Computed values

r2SCAN+rVV10 predicts that Cs6ZnBr8 (R-3) has an energy above the hull (EAH) of 91 meV per atom, a cohesive energy (E_coh) of 3.01 eV atom⁻¹ and a density of 4.16 g/cm^3. DFT (r2SCAN) predicts that V6Mo5Sn (Immm) has a reflection dip wavelength λ_dip of 400 nm and a minimum reflectance of the dip of 56 %. DFT (r2SCAN) predicts that RhPt2Ga8 (C2/m) has an elastic tensor component C11 of 168 GPa, an elastic tensor component C12 of 92.1 GPa, an elastic tensor component C13 of 83.1 GPa, an elastic tensor component C22 of 97.8 GPa, an elastic tensor component C23 of 99.9 GPa and an elastic tensor component C33 of 196 GPa. r2SCAN+U+rVV10 predicts that MnOAt2 (C2/m) has an average Bader charge of Mn of 1.52 e, an average Bader charge of O of -1.16 e and an average Bader charge of At of -0.18 e. r2SCAN+SOC predicts that In5NAs3Sb (R3m) (at 0.5 GPa) has a calculated electronic band gap of 0.00 eV. hybrid DFT (HSE06) gives Ca2InGaTe5 (Cmc21) a calculated electronic band gap of 1.06 eV. DFT (r2SCAN) gives PrSbO4 (P2_1/c) (at 600 K) a lattice thermal conductivity (κ_l) along [100] of 1.4 W/mK, a lattice thermal conductivity along the b axis of 2.3 W/mK and a κ_L along c of 2.7 W/mK. DFT (r2SCAN) gives the Pb7In16TiO40 (011) surface (Fmm2) a surface energy σ of 0.97 J/m². DFT (r2SCAN) gives LiSr2Fe2N3 (C2/c) a density of 4.56 g/cm^3, a formation energy with respect to competing phases of -63 meV per atom and a cohesive energy (E_coh) of 4.31 eV atom⁻¹. DFT (r2SCAN) predicts that the CaMg2Ag2Sn2 (01-12) surface (R-3m) (outermost layer a half-occupied layer of Ca, subsurface Ag) has a directionally averaged tensile surface stress of -0.2 N/m. hybrid DFT (HSE06) gives interstitial H in MgZnSn2As4 (I-4) an E(0/1+) - E_VBM of 0.97 eV and an E_CBM - E(0/1+) of 0.00 eV. r2SCAN+rVV10 predicts that Fe substituting for Sn in Cu3Sn (P63/mmc) (1 in 6) (remark: doubtful: it includes the strain energy of another functional's geometry) has a substitutional energy of 0.92 eV.